{"formula": "Ni5RhTe12", "sg": "C2/m, No. 12", "xc": "r²SCAN+rVV10", "Fermi-level DOS projected onto Ni 3d orbitals (per eV per Ni atom)": 0.43, "Fermi-level DOS projected onto Rh 4d orbitals (per eV per Rh atom)": 0.26, "Fermi-level DOS projected onto Te 5s orbitals (per eV per Te atom)": 0.016, "Fermi-level DOS projected onto Te 5p orbitals (per eV per Te atom)": 0.44}
{"formula": "C6H4Ag2N8", "sg": "Pna21", "xc": "r²SCAN+rVV10", "mh* along a [m_0]": 4.1, "hole effective mass along [010] [m_0]": 7.3}
{"formula": "C6H14Cl6N2Pt", "sg": "R-3m", "xc": "r²SCAN+rVV10", "remark": "has imaginary modes; without LO-TO splitting", "highest Γ-point phonon frequency [1/cm]": 3288}
{"formula": "Zn2WMo2O8", "sg": "Cmc21", "xc": "HSE06", "magnetic moment [μ_B/atom]": 0.0}
{"formula": "LaFe2GeSi", "sg": "I4mm, No. 107", "xc": "r²SCAN + SOC", "μ₀M_spin [T]": 0.69}
{"formula": "CsNaLiAs", "sg": "R3m, No. 160", "xc": "r2SCAN", "remark": "doubtful", "directionally averaged hole effective mass (harmonic mean) [m_0]": 0.701}
{"formula": "LiEu2(CN2)Br3", "sg": "Fd-3m", "xc": "r2SCAN", "electron effective mass [m_0]": 0.57}
{"formula": "Ga4SnS7", "sg": "Pc, No. 7", "case": "point defect Mg_Ga, 2a (0.5, 0.07, 0.0)", "xc": "r²SCAN with HSE06 band edges", "(-1/0) charge transition level above the VBM [eV]": 0.81, "(-1/0) charge transition level below the CBM [eV]": 2.44}
{"formula": "HfCoPt2 (100) surface", "sg": "I4/mmm, No. 139", "case": "d_slab = 7.8 Å", "xc": "r2SCAN", "remark": "doubtful: it includes the strain energy of another functional's geometry", "γ_surf [J/m²]": 2.5}
{"formula": "RbLi2BiBr3Cl3", "sg": "P1", "case": "+1% biaxial strain in the (100) plane", "xc": "PBEsol", "frequency of the lowest Γ-point optical mode (negative values denote imaginary frequencies) [1/cm]": 36.76, "mean clamped-ion dielectric constant": 3.140, "long-wavelength index of refraction (isotropic average)": 1.772}
{"formula": "Fe6RhSi (102) surface", "sg": "P4/mmm, No. 123", "xc": "r2SCAN", "γ_surf [J/m²]": 2.4}
{"formula": "RbFeOsP2", "sg": "I-4m2, No. 119", "xc": "r2SCAN", "Drude plasma energy ħΩ_p [eV]": 2.29, "Fermi velocity vF (rms) [×10⁵ m/s]": 2.76, "product of resistivity and mean free path [×10⁻¹⁶ Ω m²]": 28.3, "minimum plasma frequency [eV]": 0.56, "largest principal plasma frequency [eV]": 2.77, "ρλ product along the best axis [×10⁻¹⁶ Ω m²]": 19.4}